Computed values

L21 MnNi$_2$Ge / PBEsol / cell volume V 186.7 Å³ / number of atoms in the cell 16
Sn$_2$MoTe$_5$ [P3] / r2SCAN+rVV10 / unit cell volume 977.3 Å³ / number of formula units Z 4
In$_3$Al$_2$P$_3$N$_2$ [R3m] / PBEsol / volume of the unit cell (hexagonal axes) 571.4 Å³ / number of atoms in the cell 30
Ca4MnO5 [C2/m] / r2SCAN+U / unit cell volume 263.8 Å³ / number of formula units Z 2